At the r²SCAN level, La7Pt2S2 [Imm2] shows a cohesive energy including spin-orbit coupling of 5.17 eV per atom.
According to r²SCAN, LaPtO3 [C2/m] has a cohesive energy including spin-orbit coupling of 5.70 eV per atom.
According to r2SCAN+rVV10, C20H12O5W [P-1] has a cohesive energy including spin-orbit coupling of 5.50 eV per atom.